First-principles data

## Ca5Pt2Bi (I4/mcm)
DFT (r2SCAN) results
unscreened Drude plasma frequency ħω_p: 2.20 eV
lowest of the three principal unscreened plasma energies: 1.77 eV
lowest plasmon frequency: 10.85 eV
solar absorptivity of the opaque material: 55 %
T<sub>vis</sub> of a 10 nm film: 43 %
bandwidth of hyperbolic dispersion: 0.00 eV

## Li<sub>4</sub>CeSm<sub>3</sub>S<sub>8</sub> (R-3m, no. 166)
r2SCAN shifted to the HSE06 gap results
n<sub>∞</sub>: 2.17
electronic dielectric constant: 4.71
real part of the complex refractive index at 589 nm: 2.24
Δn(λ → ∞): 0.087
Δn at 589 nm: 0.101
direct absorption edge (α = 1 μm⁻¹): 2.96 eV